Calculated properties

MnFeSbO6 (P42nm), at 600 K by r²SCAN+U => lattice thermal conductivity 11 W/(m K), isotopically pure κ<sub>ph</sub> 11 W/(m K), lattice thermal conductivity κ<sub>L</sub> for 100 nm grains 7.3 W/(m K), thermal diffusivity α (lattice only) 3.0 mm²/s, volumetric heat capacity at constant volume 3.61 MJ/(m³ K), heat-capacity-weighted anharmonic linewidth (% of frequency) 2.0
MgTa2O6 (P42/mnm), at 600 K by DFT (r2SCAN) => a-axis lattice thermal conductivity 3.3 W/(m K), κ<sub>lat</sub> (b axis) 3.3 W/(m K), LTC along the c-axis 3.2 W/(m K)
Sr<sub>6</sub>CdSnB<sub>6</sub>O<sub>18</sub> (R-3), temp. 600 K by DFT (r2SCAN) => lattice thermal conductivity 1.2 W/(m K), isotopically pure κ<sub>ph</sub> 1.2 W/(m K), lattice thermal conductivity κ<sub>L</sub> for 100 nm grains 1.1 W/(m K), thermal diffusivity α (lattice only) 0.41 mm²/s, volumetric heat capacity at constant volume 2.88 MJ/(m³ K), heat-capacity-weighted anharmonic linewidth (% of frequency) 6.8
Zn<sub>7</sub>CaO<sub>8</sub> (P3m1), temp. 300 K by DFT (r2SCAN) => lattice thermal conductivity 13 W/(m K), isotopically pure κ<sub>ph</sub> 13 W/(m K), lattice thermal conductivity κ<sub>L</sub> for 100 nm grains 7.9 W/(m K), thermal diffusivity α (lattice only) 4.7 mm²/s, volumetric heat capacity at constant volume 2.70 MJ/(m³ K), heat-capacity-weighted anharmonic linewidth (% of frequency) 1.6
Nb<sub>3</sub>SeBr<sub>7</sub> (P3m1), temp. 600 K by r²SCAN+rVV10 => lattice thermal conductivity 2.0 W/(m K), isotopically pure κ<sub>ph</sub> 2.0 W/(m K), lattice thermal conductivity κ<sub>L</sub> for 100 nm grains 1.5 W/(m K), thermal diffusivity α (lattice only) 1.2 mm²/s, volumetric heat capacity at constant volume 1.58 MJ/(m³ K), heat-capacity-weighted anharmonic linewidth (% of frequency) 2.1
RuMgO<sub>4</sub> (Pnc2), temp. 300 K by DFT (r2SCAN) => a-axis lattice thermal conductivity 7.3 W/(m K), κ<sub>lat</sub> (b axis) 9.2 W/(m K), LTC along the c-axis 12 W/(m K)
Zr<sub>3</sub>Sr<sub>2</sub>O<sub>8</sub> (C2/m), temp. 600 K by DFT (r2SCAN) => a-axis lattice thermal conductivity 2.7 W/(m K), κ<sub>lat</sub> (b axis) 3.5 W/(m K), LTC along the c-axis 3.9 W/(m K)
NdKS<sub>2</sub> (R-3m), temp. 300 K by r²SCAN+rVV10 => lattice thermal conductivity 4.5 W/(m K), isotopically pure κ<sub>ph</sub> 4.6 W/(m K), lattice thermal conductivity κ<sub>L</sub> for 100 nm grains 3.2 W/(m K), thermal diffusivity α (lattice only) 3.1 mm²/s, volumetric heat capacity at constant volume 1.42 MJ/(m³ K), heat-capacity-weighted anharmonic linewidth (% of frequency) 1.5
LiCoPO<sub>4</sub> (lithium cobalt(II) phosphate) (C2/c), temp. 300 K by r²SCAN+U => lattice thermal conductivity 7.3 W/(m K), isotopically pure κ<sub>ph</sub> 7.3 W/(m K), lattice thermal conductivity κ<sub>L</sub> for 100 nm grains 5.4 W/(m K), thermal diffusivity α (lattice only) 2.6 mm²/s, volumetric heat capacity at constant volume 2.86 MJ/(m³ K), heat-capacity-weighted anharmonic linewidth (% of frequency) 3.3
VCs<sub>2</sub>F<sub>4</sub> (I4/mmm), temp. 300 K by r²SCAN+U => a-axis lattice thermal conductivity 2.9 W/(m K), κ<sub>lat</sub> (b axis) 2.9 W/(m K), LTC along the c-axis 1.2 W/(m K)
α-phosphorus(V) nitride (C2/c), temp. 600 K by DFT (r2SCAN) => a-axis lattice thermal conductivity 6.0 W/(m K), κ<sub>lat</sub> (b axis) 3.8 W/(m K), LTC along the c-axis 5.5 W/(m K)
MnCuSbS<sub>4</sub> (Imma), temp. 600 K by DFT (r2SCAN) (remark: metallic, and in good metals electrons carry most of the heat; the lattice part leaves out scattering by electrons, so may be too high) => lattice thermal conductivity 1.9 W/(m K), isotopically pure κ<sub>ph</sub> 1.9 W/(m K), lattice thermal conductivity κ<sub>L</sub> for 100 nm grains 1.4 W/(m K), thermal diffusivity α (lattice only) 0.93 mm²/s, volumetric heat capacity at constant volume 2.07 MJ/(m³ K), heat-capacity-weighted anharmonic linewidth (% of frequency) 8.0